crystal, symmetry, functional, "volume by a learned potential, on a structure that it relaxed and DFT didn't [Å³ per atom]", "formation energy by a learned potential, on a structure that it relaxed and DFT didn't [eV per atom]", "energy above rivals by a learned potential, on a structure that it relaxed and DFT didn't [meV per atom]"
Li5Si2B12, #8, "a learned potential, on a structure that the potential relaxed and DFT didn't", 10.39, -0.161, 78
Re2OsN, #187, "a learned potential, on a structure that the potential relaxed and DFT didn't", 12.00, 0.062, 129